DFT results

When a Ni(100)/Cu2ZnGeS4(001) junction is calculated with r²SCAN+rVV10 (remark: this method failed a lab check: work of separation), the work of separation is 2.22 J/m². We ran hybrid DFT (HSE06) on the niobium carbide NbC in No. 38 and found that its density of states within about 0.4 eV of the Fermi level is 0.602 states/eV per atom. When the sodium palladium oxide Na2Pd3O4 in No. 71 is calculated with DFT (r2SCAN), the quadrupole coupling size (O) is 4.28 MHz and the highest NQR line (O) is 1.27 MHz. When Pb5S3Te3Zn in No. 156 (cell parameters taken from Pb5CdS3Te3) is calculated with DFT (r2SCAN), the median energy of the optical transitions is 2.859 eV. When the (110) face of calcium hafnium oxide Ca2HfO4 in No. 55 (top layer Ca, then O, from the bulk band edges) is calculated with DFT (r2SCAN), the surface electron affinity is 0.04 eV. We ran hybrid DFT (HSE06) on a Bi-for-S substitution (site 2 of 4) in B2S4Sr in No. 9 (site fraction 1/24) and found that its substitution energy is 3.68 eV. When WCrO4 in Cmmm is calculated with PBEsol+DMFT (remark: not the ground state), the largest lasting moment of a d shell in the paramagnet is 2.950 μB and the largest instantaneous moment of a d shell is 3.108 μB. We ran DFT (r2SCAN) on Y3Ru3InGa8 intermetallic in No. 221 and found that its elastic constant (C11) is 188 GPa, its elastic constant (C12) is 86.8 GPa and its elastic constant (C44) is 78.6 GPa. When AgPdAs2O7 in C2 is calculated with r²SCAN shifted to the HSE06 gap, the calculated onset above band gap is 0.09 eV, the onset of direct absorption at 10 per μm is 1.55 eV, the direct absorption at 589 nm is 19 per μm and the efficiency of an ideal solar cell 0.5 μm thick by direct absorption is 29.9 %. When stannite Cu2HgSiTe4 in I-42m is calculated with r²SCAN+SOC (remark: The undoped crystal's own electrons and holes change the coefficient by 10 μV/K or more up to 10¹⁸ per cm³ at 300 K, up to 10¹⁹ at 600 K and up to 10²⁰ at 900 K, and the second set's often at heavier doping and lower temperature too. Those values, of which some even have their sign reversed, hang on the gap, and on giving electrons and holes the same relaxation time. r2SCAN usually makes a gap too narrow. HSE06 gives these bands a gap of 0.65 eV), the undoped carriers of each sign (300 K) is 3.1e+17 per cm³, the undoped carriers of each sign (600 K) is 4.2e+18 per cm³ and the undoped carriers of each sign (900 K) is 1.4e+19 per cm³. When V on Zr's site in Zr3O3N2 in Cm (site 2a at 0.67 0 0.19, in the growth that favours it most) is calculated with r²SCAN with HSE06 band edges (remark: further charges may be stable), the formation energy with Fermi level at valence band top (charge 0) is 2.39 eV, the formation energy with Fermi level at valence band top (charge -1) is 4.68 eV and the formation energy with Fermi level at valence band top (charge -2) is 8.12 eV. We ran r²SCAN with HSE06 band edges on a vacant O site in B3Ca4LaO10 in No. 8 (Wyck. 2a, frac. coords. 0.17 0 0.08) and found that its transition level above valence band (+2/+1) is 2.89 eV, its transition level below conduction band (+2/+1) is 3.17 eV, its transition level above valence band (+1/0) is 4.58 eV, its transition level below conduction band (+1/0) is 1.48 eV, its transition level above valence band (0/-1) is 5.39 eV and its transition level below conduction band (0/-1) is 0.67 eV.